Computed values

[HSE06+D3(BJ)] 1T-NbS2 (space group P-3m1): conventional cell volume = 53.12 Å³, number of formula units Z = 1
[DFT-r2SCAN] CVZn (space group P4/mmm): volume of the unit cell (Z = 1) = 34.11 Å³, volume per atom = 11.37 Å³
[DFT-r2SCAN] AuCuPd4Sn4 (space group C2/m): unit cell volume = 382.5 Å³, number of formula units Z = 2
[SevenNet-0 (machine-learned potential)] L12 ZrIr3 (space group Pm-3m): volume of the unit cell = 63.37 Å³, number of formula units Z = 1
[r2SCAN+rVV10] Ba2Bi2Te5 (space group P-3m1): volume of the unit cell = 350.2 Å³, number of atoms in the cell = 9
[DFT-PBEsol] FNiO3Pb2 (space group P4/nmm) (remark: doubtful): unit cell volume = 191.5 Å³, number of formula units Z = 2, volume per atom = 13.68 Å³
[DFT-r2SCAN] Mn2B (space group P4/mmm): volume of the conventional unit cell (3 atoms) = 35.73 Å³, volume per atom = 11.91 Å³
[DFT-PBEsol] Se3Te (space group R-3c): cell volume (hexagonal axes, 24 atoms) = 565.8 Å³
[DFT-PBE] BaTe5U3 (space group Cmcm): volume of the unit cell = 1227 Å³, number of atoms in the cell = 36, volume per atom = 34.07 Å³
[DFT-PBEsol] CdMg6O7 (space group Immm): cell volume V = 278.8 Å³, number of atoms in the cell = 28
[DFT-r2SCAN] BaBiCaO6Sb (space group R3): unit cell volume (hexagonal axes) = 448.7 Å³, number of formula units Z = 3
[PET-OMat-S (machine-learned potential)] SnGe3Te4 (space group Cmmm): unit-cell volume = 456.4 Å³, number of formula units Z = 2
[DFT (LDA)] InO2ScSe (space group P2/m): cell volume (5 atoms) = 80.07 Å³
[PET-OMat-S (machine-learned potential)] Hg2Mg3S4Se (space group I-4m2): unit-cell volume = 505.3 Å³, number of formula units Z = 2
[r2SCAN+rVV10] NiS5Sb2Zn (space group Pm): cell volume = 211.0 Å³, number of formula units Z = 1
[DFT-PBEsol] ordered Sr0.5Ca0.5WSe3 (space group P4/mmm): unit cell volume = 241.4 Å³, number of atoms in the cell = 10
[DFT-r2SCAN] FeP4 (space group C2/c): unit cell volume = 868.8 Å³, number of atoms in the cell = 60
[HISS] BiNbTiV (space group I4/mmm): volume of the conventional unit cell = 283.5 Å³, number of atoms in the cell = 16, volume per atom = 17.72 Å³
[DFT-PBEsol] VNbO4 (space group C2/c): cell volume (Z = 4) = 234.6 Å³
[vdW-DF2] Mo3S2Se4 (space group P-3m1): cell volume (Z = 1) = 203.8 Å³, volume per atom = 22.64 Å³
[DFT (LDA)] Ca2Ir2ZnSi (space group P4mm): volume of the conventional unit cell (6 atoms) = 115.4 Å³
[DFT-PBEsol] PtFeCo3Ni3 (space group C2/m): volume of the conventional unit cell (16 atoms) = 178.8 Å³, volume per atom = 11.17 Å³
[optB88-vdW] AgAu2KSe2 (space group C2/m): volume of the unit cell = 339.7 Å³, number of formula units Z = 2, volume per atom = 28.31 Å³
[r2SCAN+rVV10] BaSn2IF5 (space group Pmma): conventional cell volume (18 atoms) = 358.2 Å³, volume per atom = 19.90 Å³
[DFT-PBE] Ba2CaMoO6 (space group Fm-3m): volume of the conventional unit cell (40 atoms) = 605.4 Å³
[r2SCAN+U] BaF6Ni2 (space group P4/mmm): volume of the conventional unit cell = 131.0 Å³, number of formula units Z = 1
[DFT-r2SCAN] AgPd2Si4 (space group R-3m): unit cell volume (hexagonal axes, Z = 3) = 349.2 Å³
[PET-OMat-S (machine-learned potential)] Li8Au4Ga2AsP (space group Pm): unit cell volume = 241.2 Å³, number of formula units Z = 1, volume per atom = 15.07 Å³
[r2SCAN+rVV10] AsInTe (space group Pnma): unit cell volume (Z = 4) = 362.6 Å³
[DFT-r2SCAN] GeLa2P3Pt4 (space group P-4m2): unit cell volume = 183.4 Å³, number of formula units Z = 1
[DFT (LDA)] AsGa2P (space group R-3m): unit cell volume (hexagonal axes) = 206.3 Å³, number of formula units Z = 3, volume per atom = 17.19 Å³
[DFT-PBEsol] Pb3CdTe4 (space group Cmmm): unit cell volume (Z = 2) = 507.9 Å³, volume per atom = 31.75 Å³